Calculated properties

Q: What does r²SCAN give for Ir1 K2 Lu1 O6 (space group Fm-3m)?
A: The reflectance at 450 nm is 47 %, the reflectance at 550 nm is 39 %, the reflectance at 633 nm is 37 % and the reflectance at 650 nm is 38 %.

Task: estimate the r²SCAN result for Ag2 Au1 Sb1 (space group I4/mmm).
Answer: reflectance at 450 nm 59 %, reflectance at 550 nm 69 %, reflectance at 633 nm 75 % and reflectance at 650 nm 75 %

Q: What does r²SCAN+rVV10 give for La6 S2 Se3 Sn1 (space group C2/m)?
A: The reflectance at 450 nm is 25 %, the reflectance at 550 nm is 28 %, the reflectance at 633 nm is 30 % and the reflectance at 650 nm is 31 %.

Task: estimate the r²SCAN+U result for Cu3 La1 O4 (space group Pm-3n).
Answer: reflectance at 450 nm 19 %, reflectance at 550 nm 17 %, reflectance at 633 nm 12 % and reflectance at 650 nm 12 %

Q: What does r²SCAN give for Mn2 Ni1 (space group I4_1/amd)?
A: The reflectance at 450 nm is 57 %, the reflectance at 550 nm is 57 %, the reflectance at 633 nm is 59 % and the reflectance at 650 nm is 59 %.

Q: What does r²SCAN give for As1 P4 Sn5 (space group Immm)?
A: The reflectance at 450 nm is 71 %, the reflectance at 550 nm is 69 %, the reflectance at 633 nm is 62 % and the reflectance at 650 nm is 61 %.

Task: estimate the r²SCAN result for Ge1 Ir1 Sc1 (space group P4/nmm).
Answer: reflectance at 450 nm 49 %, reflectance at 550 nm 48 %, reflectance at 633 nm 38 % and reflectance at 650 nm 37 %

Task: estimate the r²SCAN result for Al4 Au2 Ge1 La1 (space group P4/nmm).
Answer: reflectance at 450 nm 50 %, reflectance at 550 nm 49 %, reflectance at 633 nm 47 % and reflectance at 650 nm 47 %